Simulation summary

| formula | symmetry | functional | result |
|---|---|---|---|
| Sc3Mg2Zn2 intermetallic | C2/m, monoclinic | r²SCAN | formation energy -0.18 eV per atom |
| LaCd3P3 | P63/mmc | r²SCAN | band centre from the valence band top (filled shells, P 3p) -2.55 eV |